First-principles data

formula	symmetry	system	functional	remark	result
MoF6	R-3	-	LDA	-	computed E_g^dir 4.215 eV
BaPd₂Bi₂	No. 139	-	HSE06	-	computed E_g^SOC 0.00 eV
GeMoO4	I41md	-	r²SCAN+U shifted to the HSE06 gap	-	computed offset of the absorption onset above the band gap 0.56 eV; direct optical absorption onset E_onset at 10 μm⁻¹ 1.45 eV; absorption coefficient at 589 nm from direct transitions 14 per μm; ideal PCE at 0.5 μm absorber thickness (direct transitions only) 12.3 %
RaSe₂	No. 15	-	r²SCAN+rVV10	-	cell volume per atom 35.5 A^3/atom
K₃PbNp₃S₈	No. 166	-	r²SCAN+rVV10	-	magnetic moment at the Np site 3.20 μ_B
Mg₄AuIn	No. 47	-	r2SCAN	-	interband contribution to ε_2 at 3 eV 9.7; interband contribution to ε_2 at 5 eV 2.1
NbNi2In	P4/mmm	-	SCAN	-	formation energy -0.15 eV per atom
TiPd₆Sn	No. 123	-	r2SCAN	-	average Bader volume of Ti 9.6 Å^3; average Bader volume of Pd 16.3 Å^3; average Bader volume of Sn 15.6 Å^3
ScAg2InO4	P-3m1	(10-10) surface, 14.0 Å film	r2SCAN	-	VBM depth below vacuum 5.55 eV
Sn₄S₆TeSe	No. 8	-	optB86b-vdW	doubtful: it includes the strain energy of another functional's geometry	formation energy -0.45 eV per atom
Sr2TiO(PO4)2	Cc	Ho on Sr's site, site 4a at 0 0.38 0.5, in the growth that favours it most	r²SCAN with HSE06 band edges	further charges may be stable	defect formation energy with E_F halfway between the VBM and CBM -0.63 eV
low quartz (SiO₂)	-	aluminum atom occupying a silicon lattice site complexed with a sulfur atom occupying an oxygen lattice site	HSE06	-	E(+/2+) - E_VBM 1.61 eV; E_CBM - E(+/2+) 6.17 eV; E(0/+) - E_VBM 1.80 eV; donor ionization energy (0/+) 5.98 eV; acceptor ionization energy (-/0) 3.01 eV; E_CBM - E(-/0) 4.77 eV
LiSrP	No. 187	biaxial ε_∥ = -2.4%, (112̄0) plane	PBEsol	-	lowest optical-branch frequency at the BZ center (negative for an imaginary mode) 143.9 1/cm
CsRbSn₂O₃	No. 166	-	GW (G0W0 from HSE06)	-	computed E_g^dir 2.463 eV
LaBiO₂S	No. 11	-	r2SCAN	-	V_zz(La) 4.76 ×10²¹ V/m²; quadrupole asymmetry parameter for lanthanum 0.52; magnitude of e²qQ/h at the La site 23.7 MHz; frequency of the uppermost La NQR line 4.94 MHz; V_zz(Bi) -24.8 ×10²¹ V/m²; quadrupole asymmetry parameter for bismuth 0.86
Mg3SbN	Pm-3m	carriers: holes	a model fitted to full electron-phonon transport (PBEsol, on bands fitted to HSE06's, with spin-orbit coupling)	-	optimised power factor S²σ for hole doping (directional mean, model calibrated on full matrix elements) 13 μW/(cm K²)